PET-OMat-S (machine-learned potential) run on SnSiC2 (space group R3m, #160) finished: cell volume (hexagonal axes) = 160.5 Å³, number of formula units Z = 3
r2SCAN run on Cs2LiTlF6 (space group Fm-3m, #225) finished: cell volume V (Z = 4) = 673.2 Å³
revPBE run on Zn2PI (space group P-6m2) finished: unit cell volume (4 atoms) = 90.36 Å³, volume per atom = 22.59 Å³
PBEsol run on VPt5 (space group Cmmm, #65) finished: volume of the conventional unit cell = 175.3 Å³, number of atoms in the cell = 12, volume per atom = 14.61 Å³
r2SCAN run on RbAlSe2 (space group Ama2, #40) finished: cell volume = 568.7 Å³, number of formula units Z = 4
rev-vdW-DF2 run on Ni2TeSe3 (space group R-3m, #166) finished: unit cell volume (hexagonal axes, 36 atoms) = 720.8 Å³, volume per atom = 20.02 Å³
r2SCAN+rVV10 run on Hf3VN (space group Pm-3m, #221) finished: unit cell volume = 83.72 Å³, number of atoms in the cell = 5, volume per atom = 16.74 Å³
vdW-DF-C09 run on SrAuAs (space group P6_3/mmc, #194) finished: volume of the conventional unit cell (Z = 2) = 146.4 Å³, volume per atom = 24.39 Å³
r2SCAN run on LiHoMgWN4 (space group Pc, #7) finished: unit cell volume = 216.0 Å³, number of formula units Z = 2
HSEsol run on Al2CS (space group I-42d, #122) finished: unit cell volume = 239.5 Å³, number of atoms in the cell = 16, volume per atom = 14.97 Å³
r2SCAN+rVV10 run on Li2Ca2S3 (space group R-3m) finished: volume of the conventional unit cell (hexagonal axes, 21 atoms) = 411.2 Å³
GFN1-xTB (tight binding) run on bcc Sn (space group Im-3m) finished: volume of the unit cell = 39.35 Å³, number of atoms in the cell = 2
PET-OMAD-S (machine-learned potential) run on Nb2CN (space group P4/mmm) finished: unit-cell volume (Z = 1) = 43.00 Å³, volume per atom = 10.75 Å³
PBEsol run on SrCaAuP (space group F-43m, #216) finished: unit cell volume (16 atoms) = 378.4 Å³, volume per atom = 23.65 Å³
LDA run on KLi2BN2 (space group I4/mmm) finished: conventional cell volume (12 atoms) = 131.7 Å³, volume per atom = 10.98 Å³
PBEsol run on KBa2Nb3O9 (space group P-3m1) finished: conventional cell volume (15 atoms) = 198.4 Å³
PBE+U run on MnNiV2O6 (space group P-1, #2) finished: unit cell volume (20 atoms) = 204.0 Å³
PBEsol+D3 run on In6AlGaSb8 (space group Amm2, #38) finished: unit cell volume = 1055 Å³, number of formula units Z = 2
r2SCAN run on Ba2YbTl2H2 (space group I4/mmm, #139) finished: volume of the unit cell = 385.4 Å³, number of formula units Z = 2
optB86b-vdW run on beta-AuSe (space group C2/m) finished: conventional cell volume (Z = 4) = 185.6 Å³
r2SCAN run on trigonal selenium finished: unit cell volume (3 atoms) = 85.89 Å³, volume per atom = 28.63 Å³
MS-B86bl run on RhNi2Mg3 (space group P4/mmm, #123) finished: volume of the conventional unit cell (Z = 1) = 86.26 Å³, volume per atom = 14.38 Å³
r2SCAN+rVV10 run on BiPtS3 (space group P-1, #2) finished: unit cell volume (80 atoms) = 1904 Å³
LDA run on antimony (Sb) (space group Fm-3m, #225) finished: unit-cell volume = 103.4 Å³, number of atoms in the cell = 4
rev-vdW-DF2 run on SnSb2Te4 (space group R-3m, #166) finished: volume of the conventional unit cell (hexagonal axes) = 684.3 Å³, number of atoms in the cell = 21, volume per atom = 32.59 Å³
r2SCAN+D4 run on CuInSe2 (space group I-42m) finished: unit-cell volume (Z = 4) = 414.1 Å³
r2SCAN run on Mg2RuAg (space group P4/mmm, #123) finished: cell volume = 64.29 Å³, number of formula units Z = 1
HISS run on CuAgZnSiSTe3 (space group P1, #1) finished: unit cell volume = 205.8 Å³, number of atoms in the cell = 8
r2SCAN+U+rVV10 run on CuGa2(SeO3)4 (space group P2_1/c, #14) finished: volume of the conventional unit cell (Z = 4) = 1023 Å³
MACE-MPA-0 (machine-learned potential) run on BaAl2ZrO6 (space group R32) finished: volume of the unit cell (hexagonal axes) = 337.3 Å³, number of formula units Z = 3
r2SCAN run on Pt4Cu2ZnAl (space group Cmmm) finished: unit cell volume (Z = 2) = 220.2 Å³
r2SCAN run on Fe5Co3Ni2 (space group P2/m, #10) finished: unit-cell volume (10 atoms) = 114.3 Å³